Computed values

## C12H26Br2N2O2 [P-1]
r2SCAN+rVV10 results
elastic modulus c11: 18.3 GPa
elastic modulus c12: 13.7 GPa
elastic modulus c13: 7.8 GPa
elastic modulus c22: 28.9 GPa
elastic modulus c23: 11.0 GPa
elastic modulus c33: 23.4 GPa